Computed values

Q: What does r²SCAN give for tetragonal LaPt2Ge2 (I4/mmm)?
A: The cell volume V is 196.7 Å³ and the number of atoms in the cell is 10.

Q: What does r2SCAN+SOC give for Ru2Ga3 (I4/mmm)?
A: The cell volume V is 137.8 Å³ and the number of atoms in the cell is 10.

Task: estimate the r2SCAN+U result for monoclinic Mn31SbO32 (Cm).
Answer: cell volume V 1435 Å³, number of atoms in the cell 128 and volume per atom 11.21 Å³

Q: What does r²SCAN give for Heusler Co2FeGe (Fm-3m)?
A: The cell volume V is 185.4 Å³ and the number of atoms in the cell is 16.

Task: estimate the PBEsol result for orthorhombic InGa3P2As2 (Pmm2).
Answer: cell volume V 181.0 Å³ and number of formula units Z 1

Q: What does TPSS give for rocksalt YAs (Fm-3m)?
A: The cell volume V (Z = 4) is 197.0 Å³.

Q: What does TM give for hexagonal AuSn (P6/mmm)?
A: The cell volume V (Z = 3) is 140.3 Å³ and the volume per atom is 23.39 Å³.

Q: What does r²SCAN give for LiSr7Ir16O48 (Cm)?
A: The cell volume V is 2003 Å³, the number of formula units Z is 2 and the volume per atom is 13.91 Å³.

Q: What does revTPSS give for rhombohedral Sc2Fe3Al (R-3m)?
A: The cell volume V (hexagonal axes) is 259.2 Å³, the number of formula units Z is 3 and the volume per atom is 14.40 Å³.

Task: estimate the B3LYP result for monoclinic CuNb3O8 (P21/c).
Answer: cell volume V (48 atoms) 585.1 Å³

Q: What does r²SCAN give for Sc3CuAg2Se6 (P-31m)?
A: The cell volume V (12 atoms) is 252.3 Å³.

Q: What does PBE give for hexagonal MgCd2Se3 (P63mc)?
A: The cell volume V is 346.2 Å³ and the number of atoms in the cell is 12.

Task: estimate the r²SCAN result for tetragonal Rb4TeBr2 (I4/mmm).
Answer: cell volume V (Z = 2) 601.3 Å³

Q: What does PBEsol give for cubic Cu3Cd3P4 (P-43m)?
A: The cell volume V is 182.6 Å³, the number of atoms in the cell is 10 and the volume per atom is 18.26 Å³.

Q: What does r²SCAN give for monoclinic Mg5Al6O14 (P2/m)?
A: The cell volume V is 472.5 Å³ and the number of formula units Z is 2.

Task: estimate the PBE+D3(BJ) result for monoclinic BiSbS3 (P21/m).
Answer: cell volume V 247.9 Å³ and number of formula units Z 2

Q: What does MACE-MPA-0 (machine-learned potential) give for α′-Ag3In (Pm-3m)?
A: The cell volume V is 75.97 Å³, the number of atoms in the cell is 4 and the volume per atom is 18.99 Å³.

Q: What does r2SCAN+rVV10 give for monoclinic BiGaTiS5 (P21/m)?
A: The cell volume V (Z = 4) is 712.0 Å³.

Task: estimate the SevenNet-l3i5 (machine-learned potential) result for Cd2HgZnTe2SeS (Pmm2).
Answer: cell volume V 243.1 Å³ and number of formula units Z 1

Task: estimate the r²SCAN result for monoclinic Zr3Ru2Ga4 (C2/m).
Answer: cell volume V 314.6 Å³, number of formula units Z 2 and volume per atom 17.48 Å³

Q: What does r2SCAN+U give for cubic Cs3CoO4 (P213)?
A: The cell volume V is 722.2 Å³ and the number of formula units Z is 4.

Task: estimate the PET-OMat-S (machine-learned potential) result for trigonal GaAlAs2 (P3m1).
Answer: cell volume V 378.8 Å³ and number of formula units Z 4

Q: What does PBEsol give for Ti3Sn (Cmcm)?
A: The cell volume V is 277.3 Å³ and the number of atoms in the cell is 16.

Task: estimate the r²SCAN result for Mg4SeTe3 (Amm2).
Answer: cell volume V 507.1 Å³ and number of formula units Z 2